{"formula": "H12 Ni2 Ra3", "sg": "P-3m1, No. 164", "xc": "r2SCAN", "states at Fermi level with spin-orbit coupling [per eV per atom]": 0.08}
{"formula": "Y3MgAu4", "sg": "R-3m", "xc": "r2SCAN", "states at Fermi level with spin-orbit coupling [per eV per atom]": 0.48}
{"formula": "Na3 Np1 Pa2 Se6", "sg": "C2/m, No. 12", "xc": "r2SCAN+rVV10", "states at Fermi level with spin-orbit coupling [per eV per atom]": 0.35}
{"formula": "In1 Mg2 Pt3", "sg": "P-3m1, No. 164", "xc": "r2SCAN", "states at Fermi level with spin-orbit coupling [per eV per atom]": 0.37}
{"formula": "C4 Mn3 O12 Tl1", "sg": "R32, No. 155", "xc": "r2SCAN+U", "states at Fermi level with spin-orbit coupling [per eV per atom]": 0.05}
{"formula": "Au3 Y4 Zn1", "sg": "Pmm2, No. 25", "xc": "r2SCAN", "states at Fermi level with spin-orbit coupling [per eV per atom]": 0.74}
{"formula": "Pd1 Te1 Y2", "sg": "R3m, No. 160", "xc": "r2SCAN+rVV10", "states at Fermi level with spin-orbit coupling [per eV per atom]": 0.32}
{"formula": "Ca1 Se2 Te1", "sg": "P4/mmm, No. 123", "xc": "r2SCAN+rVV10", "states at Fermi level with spin-orbit coupling [per eV per atom]": 0.27}
{"formula": "Ba1 Pt1 Sn1", "sg": "P213, No. 198", "xc": "r2SCAN", "states at Fermi level with spin-orbit coupling [per eV per atom]": 0.20}
{"formula": "HfRh5Zn2", "sg": "I4/mmm", "xc": "r2SCAN", "states at Fermi level with spin-orbit coupling [per eV per atom]": 0.46, "cohesive energy with spin-orbit coupling [eV/atom]": 4.99}
{"formula": "In1 Sn4 Sr2", "sg": "P21/m, No. 11", "xc": "r2SCAN", "states at Fermi level with spin-orbit coupling [per eV per atom]": 0.39}
{"formula": "Ga1 Rb1 Te1", "sg": "Cmcm, No. 63", "xc": "r2SCAN+rVV10", "states at Fermi level with spin-orbit coupling [per eV per atom]": 0.05}
{"formula": "Au3 Ba2 Ga4 Pd1", "sg": "P-4m2, No. 115", "xc": "r2SCAN", "states at Fermi level with spin-orbit coupling [per eV per atom]": 0.53}
{"formula": "Au2 Sc2 Sn1", "sg": "P4/mbm, No. 127", "xc": "r2SCAN", "states at Fermi level with spin-orbit coupling [per eV per atom]": 0.35}
{"formula": "Y2CoIr3Si4", "sg": "P-4m2", "xc": "r2SCAN", "states at Fermi level with spin-orbit coupling [per eV per atom]": 0.51, "cohesive energy with spin-orbit coupling [eV/atom]": 6.07}
{"formula": "Pd7 Pt4 Ru1", "sg": "P-3m1, No. 164", "xc": "r2SCAN", "states at Fermi level with spin-orbit coupling [per eV per atom]": 1.48}
{"formula": "Cu4 Ir1 Y5", "sg": "P4/mmm, No. 123", "xc": "r2SCAN", "states at Fermi level with spin-orbit coupling [per eV per atom]": 0.68, "cohesive energy with spin-orbit coupling [eV/atom]": 4.59}
{"formula": "Ca2 Ir2 Sn3 Zn1", "sg": "Cm, No. 8", "xc": "r2SCAN", "states at Fermi level with spin-orbit coupling [per eV per atom]": 0.41}
{"formula": "Sc6Co2Ir", "sg": "Immm", "xc": "r2SCAN", "states at Fermi level with spin-orbit coupling [per eV per atom]": 0.75, "cohesive energy with spin-orbit coupling [eV/atom]": 4.80}
{"formula": "Pd3 Pt1 Sc1", "sg": "C2/m, No. 12", "xc": "r2SCAN", "states at Fermi level with spin-orbit coupling [per eV per atom]": 0.54}
{"formula": "Al2 Hf5 N3", "sg": "R-3m, No. 166", "xc": "r2SCAN", "states at Fermi level with spin-orbit coupling [per eV per atom]": 0.34, "cohesive energy with spin-orbit coupling [eV/atom]": 6.48}
{"formula": "Cl6 Cu2 Na2 Tl1", "sg": "P-1, No. 2", "xc": "r2SCAN+rVV10", "states at Fermi level with spin-orbit coupling [per eV per atom]": 0.46}
{"formula": "Au3 Ca2 Cu1 Ga4", "sg": "P-4m2, No. 115", "xc": "r2SCAN", "states at Fermi level with spin-orbit coupling [per eV per atom]": 0.40}
{"formula": "Ca3 Ge4 Pt4", "sg": "Immm, No. 71", "xc": "r2SCAN", "states at Fermi level with spin-orbit coupling [per eV per atom]": 0.41}